According to r²SCAN, Ru3Rh (Pmm2, #25) has a reflectance (450 nm) of 73 %, a reflectance (550 nm) of 74 %, a reflectance (633 nm) of 71 % and a reflectance (650 nm) of 70 %.
At the r²SCAN level, HfCuGe (I4/mmm, #139) shows a mean on site force constant (Hf) of 185 N/m, a mean on site force constant (Cu) of 90 N/m and a mean on site force constant (Ge) of 183 N/m.
According to r²SCAN, Ag2In (I4/mmm, #139) has a unscreened plasma energy of free electrons of 8.34 eV, a least unscreened plasma energy over polarisations of 7.87 eV, a lowest plasmon of 9.35 eV, a plasmonic quality −ε1/ε2 at 633 nm of 1.1, a sunlight absorbed by an opaque piece of 21 % and a daylight through a 10 nm film of 27 %.
At the HSE level, TiNb3(PO4)6 (P1, #1) shows a sizes of the largest moments within atomic spheres (Ti) of 0.71 μB.
At the r²SCAN level, Ti3PtGa2 (P4/mmm, #123) shows an absorption of a small sphere in water (400 to 700 nm) of 13 μm²/μm³ and an absorption of a small sphere in water (700 to 1350 nm) of 4.7 μm²/μm³.
At the r²SCAN level, ZrV6Sn4 (R-3m, #166) shows a mean Bader charge (Zr) of 1.39 e, a mean Bader charge (V) of 0.52 e and a mean Bader charge (Sn) of -1.13 e.
According to r²SCAN, Ni9Sn2Ge (P4/mmm, #123) has a bulk modulus of 195 GPa.
At the r2SCAN+rVV10 level, a film of body-centered tetragonal In (101) on hexagonal WC (10-10), coincidence cell 4 shows a work of separation of 2.05 J/m², a shortest distance across of 2.25 Å and a contact potential of -1.51 eV.
At the r²SCAN level, Ca2NiAu3Al4 (P-4m2, #115) shows a wavelength (dip in reflectance) of 480 nm and a reflectance (dip in reflectance) of 59 %.
According to r²SCAN, Zr3NbC4 (Cmmm, #65) has a shear modulus of 191 GPa, a Young's modulus of 456 GPa, a Poisson ratio of 0.20, a density of 6.86 g/cm³, a hydrostatic bulk modulus of 251 GPa and a universal anisotropy index of 0.02.
According to GGA-PBEsol, MgBeMn2Te4 (Cm, #8) (under uniaxial strain of +3% in the [010] direction) has a lattice constant a of 7.221 Å, a lattice constant b of 4.408 Å, a lattice constant c of 14.54 Å, a density of 4.775 g/cm³, a mean distance to the nearest neighbour of 2.588 Å and a shortest distance from Mg to its first shell of neighbours of 2.726 Å.
At the r2SCAN+rVV10 level, a neutral Ag vacancy in Ag2CdSiTe2Se2 (C2) (Ag-rich) shows a formation energy of 0.46 eV.
According to r2SCAN+rVV10, Y5AgTe4(101) (I4/m, #87) (terminated by half a plane of Y over Te and Y) has a tensile surface stress averaged over directions of 0.4 N/m.
At the SOGGA level, a neutral P vacancy (site 2 of 6) in GaAl6P6As (R3m) (42-atom cell, from the pure elements) shows a formation energy of 3.44 eV.
At the PBE0 level, the strontium–fluorine complex (Sr(Zr)–F(i)) in monoclinic ZrO2 (remark: Sr_Zr–F_i(-1) can rearrange into a lower defect; the host may rearrange around Sr_Zr–F_i(-1); Sr_Zr–F_i can rearrange into a lower defect; the host may rearrange around Sr_Zr(0); F_i can rearrange into a lower defect) shows a binding energy (positive if they attract) (Sr_Zr(0) + F_i(-1) → Sr_Zr–F_i(-1)) of 2.27 eV.
At the r2SCAN+U level, CaFeO2 (I4_1/amd, #141) shows a computed least direct gap of 2.70 eV.
At the r²SCAN level, SrAg4In8 (I4/mmm) shows a superconducting gap of 0.13 meV, a London penetration depth of 47 nm, a coherence length of 950 nm, a Sommerfeld coefficient with phonon enhancement of 15 mJ/(K² mol of formula units), a states of both spins at Fermi level of 0.31 per eV per atom and a plasma energy of 5.3 eV.
At the r2SCAN+U level, InCrO3 (Pnma, #62) shows a mean phonon frequency (In) of 159 cm-1, a mean phonon frequency (Cr) of 325 cm-1 and a mean phonon frequency (O) of 452 cm-1.
According to r²SCAN, Ag2SnGeS4 (Pmn2_1, #31) has a quadrupole coupling size (Ge) of 15.9 MHz and a highest NQR line (Ge) of 2.45 MHz.
At the r²SCAN level, Y8NiSn2 (C2/m, #12) shows a volume of 28.1 Å³/atom.
According to r2SCAN+rVV10 shifted to the HSE06 gap, C17H14O2 (Cc, #9) has a computed onset above band gap of 0.01 eV, an onset of direct absorption at 10 per μm of 2.93 eV, a direct absorption at 589 nm of 0.00 per μm and an efficiency of an ideal solar cell 0.5 μm thick by direct absorption of 8.7 %.
According to r²SCAN, Hf5TiRh4 (P4/mmm, #123) has a volume of 17.7 Å³/atom.
According to r2SCAN+rVV10, Cmcm YGe3(001) on Pmmn Cu3Al(001), fit 3 has a work of separation of 2.12 J/m², a shortest distance across of 2.38 Å and a contact potential of -0.795 eV.
At the r²SCAN level, MgNiGe2 (P4/nmm) shows a mean interband ε2 from 800 to 2500 nm of 23.